Task: estimate the r2SCAN+rVV10 result for NbPdTe5 (Pnma).
Answer: volume of the unit cell 772.0 Å³ and number of atoms in the cell 28

Task: estimate the GFN1-xTB (tight binding) result for rock-salt AlP (Fm-3m).
Answer: conventional cell volume 138.9 Å³, number of formula units Z 4 and volume per atom 17.36 Å³

Q: What does MACE-MPA-0 (machine-learned potential) give for InGa3P4 (Cm)?
A: The volume of the unit cell is 358.1 Å³, the number of formula units Z is 2 and the volume per atom is 22.38 Å³.

Task: estimate the PET-OMat-S (machine-learned potential) result for MgPbS2 (P4/mmm).
Answer: volume of the conventional unit cell 92.66 Å³, number of atoms in the cell 4 and volume per atom 23.16 Å³

Q: What does rVV10 give for YbMn2Sb2 (P-3m1) (remark: not the ground state; doubtful: it relaxed to a cell whose proportions differ from the given one's by over 8%)?
A: The cell volume (5 atoms) is 123.0 Å³.

Q: What does r²SCAN give for Ca2Al4SnGe (Cmmm)?
A: The cell volume (16 atoms) is 334.7 Å³.

Q: What does GGA-PBE give for scheelite zirconium germanate?
A: The unit-cell volume is 258.0 Å³ and the number of atoms in the cell is 24.

Q: What does PET-MAD-S 1.6 (machine-learned potential) give for AlSiSb (P3m1)?
A: The unit-cell volume (Z = 2) is 157.5 Å³ and the volume per atom is 26.25 Å³.

Q: What does r²SCAN give for ScHf2N (Cmmm)?
A: The unit cell volume is 141.9 Å³, the number of atoms in the cell is 8 and the volume per atom is 17.74 Å³.

Q: What does GGA-PBEsol give for Nb4TaVC2N4 (Cm)?
A: The volume of the unit cell (24 atoms) is 251.8 Å³ and the volume per atom is 10.49 Å³.

Q: What does MACE-MPA-0 (machine-learned potential) give for Ba3Au4 (Immm)?
A: The volume of the conventional unit cell is 458.9 Å³ and the number of formula units Z is 2.

Task: estimate the r2SCANh result for Ag16Hg7PdGe8S32 (P1).
Answer: unit cell volume (Z = 1) 1463 Å³

Q: What does r2SCAN+U give for SrCo2O3 (Cmc21)?
A: The volume of the conventional unit cell (24 atoms) is 342.5 Å³.

Task: estimate the GGA-PBEsol result for In6PSb5 (C222).
Answer: volume of the unit cell (Z = 2) 789.8 Å³

Task: estimate the EAM (force field) result for CsCl-type TaMo.
Answer: unit cell volume 33.45 Å³ and number of atoms in the cell 2

Q: What does PET-MAD-S 1.6 (machine-learned potential) give for MgAl2SnAs4 (I-42m)?
A: The cell volume V is 403.5 Å³ and the number of atoms in the cell is 16.

Task: estimate the GGA-PBEsol result for Sr2AlAsO6 (Fm-3m).
Answer: volume of the conventional unit cell 430.4 Å³, number of atoms in the cell 40 and volume per atom 10.76 Å³

Task: estimate the rev-vdW-DF2 result for Li2SbTe (Amm2).
Answer: conventional cell volume 204.5 Å³ and number of atoms in the cell 8

Task: estimate the PET-OMat-S+D3(BJ) (machine-learned potential) result for Ba2ZrTiO6 (P4/mmm).
Answer: unit cell volume 138.8 Å³ and number of formula units Z 1

Task: estimate the r²SCAN result for KHgBr3 (Pm-3m).
Answer: unit-cell volume 171.2 Å³, number of atoms in the cell 5 and volume per atom 34.24 Å³

Q: What does GGA-PBEsol give for CdNi2SiO6 (P-3m1)?
A: The unit-cell volume (Z = 1) is 100.9 Å³.

Task: estimate the optB86b-vdW result for NbS2ICl (P-1).
Answer: unit-cell volume 250.2 Å³ and number of formula units Z 2

Task: estimate the r²SCAN result for Ta9Ru7 (Pm-3m).
Answer: cell volume V 255.2 Å³, number of formula units Z 1 and volume per atom 15.95 Å³

Task: estimate the GGA-PBEsol result for TaIr (Cmcm).
Answer: cell volume V (8 atoms) 129.0 Å³ and volume per atom 16.12 Å³